First-principles data

AuCl [I41/amd, tetragonal] by r²SCAN+rVV10 shifted to the HSE06 gap → refractive index at long wavelengths 2.35, electronic permittivity 5.53, refractive index at 589 nm 2.56, birefringence at long wavelengths 0.090, birefringence at 589 nm 0.245, onset of direct absorption at 1 per μm 2.21 eV
TiW2Se2S4 [P3m1, trigonal] by r²SCAN+rVV10 → field gradient Vzz (Ti) -5.42 ×10²¹ V/m², field gradient's asymmetry (Ti) 0.00, quadrupole coupling size (Ti) 32.4 MHz, highest NQR line (Ti) 6.94 MHz
Mg5Ag2Zn [Pbam, orthorhombic], Ga_Zn center, 1-in-4 replacement by r²SCAN → density of states within about 0.4 eV of the Fermi level 0.273 states/eV per atom
La2O2Se (001) [I4/mmm, tetragonal] by r²SCAN+rVV10 → surface energy 0.99 J/m2
Na2LiTlCl4 [Cmcm, orthorhombic] by HSE → computed band gap 5.25 eV
Mg2CoIr5B2 [P4/mbm, tetragonal], Fe at infinite dilution by r²SCAN (remark: it replaces Co) → heat of solution at saturation 0.05 eV, change of volume 0.6 Å³ per solute atom, solute moment 3.3 μB
RbTb(SeO4)2 [P-3, trigonal] by r²SCAN → electron density of states mass 0.60 m_e, effective density of conduction states at 300 K 1.2e+19 per cm³, distance to the next conduction band 1.21 eV, hole mass 9.4 m_e, hole density of states mass 16 m_e, effective density of valence states at 300 K 1.7e+21 per cm³
Ru2BC [P-6m2] by HSE → computed band gap 0.00 eV
YNi2Cu4 [I4/mmm, tetragonal] by GGA-PBEsol → lowest optical phonon at the zone centre (negative if imaginary) 107.5 cm⁻¹, resistivity from phonons at 300 K (along c) 22.12 μΩ cm, electron-phonon coupling constant λ 0.191, electrons' mean free path at 300 K 11.50 nm
Na2Mn(AsO4)(CO3) [P21/m, monoclinic] by r²SCAN+U → Curie Weiss temperature 27 K
MnCoNi2Te8 [C2/m] by BEEF-vdW (remark: not the ground state) → net magnetic moment 0.23 μB/atom
V2SiGeO4 [R-3m], 2 + 2 superlattice by GGA-PBEsol (remark: doubtful: it relaxed to a cell whose proportions differ from the given one's by over 8%) → net magnetic moment 0.07 μB/atom
garnet-type Ca3Sc2Ge3O12 by r²SCAN → bulk over shear modulus 1.85, longitudinal sound speed 7.32 km/s, transverse sound speed 4.10 km/s, mean sound speed 4.57 km/s, Debye temperature 590 K, minimum lattice thermal conductivity 1.6 W/(m K)
Hf4PdAl [I422, tetragonal] by r²SCAN → formation energy -0.36 eV/atom
AuTeI [P21/c, monoclinic], after r2SCAN+rVV10 structural relaxation by DD-r²SCANH with spin-orbit coupling → computed band gap 1.21 eV; vs lab value: optical gap = 0.9 eV (approximate value, spectral reflectance)
BeZn3STe3 [R3m] by PET-MAD-S 1.6 (machine-learned potential) → bulk modulus 55 GPa
HfTaMoS6 [R3, rhombohedral] by HSE → largest spin moment on one atom 2.020 μB
PbTi(BO3)2 [R-3, rhombohedral] by HSE → net magnetic moment 0.00 μB/atom
SrAlNbO5 [C2/c, monoclinic] by r²SCAN → strongest infrared line 301 cm-1, strongest infrared line's intensity 1279 km/mol, total infrared intensity 10669 km/mol, highest polar longitudinal frequency 865 cm-1
Mg6InSn [P4/mmm, tetragonal] by r²SCAN → states at Fermi level with spin-orbit coupling 0.38 per eV per atom
YPd2Ga [Pnma, orthorhombic] by r²SCAN → interband ε2 (3 eV) 12, interband ε2 (5 eV) 5.9
Ag2HgSnTeS3 [Cm, monoclinic] by HSE → computed band gap 0.66 eV
CaCo2Ga5 [Immm, orthorhombic] by r²SCAN → elastic constant (C44) 31.8 GPa, elastic constant (C55) 39.9 GPa, elastic constant (C66) 51.8 GPa
Ba3Ho2WO9 [P-3m1, trigonal] by r²SCAN → distance to the next valence band 0.02 eV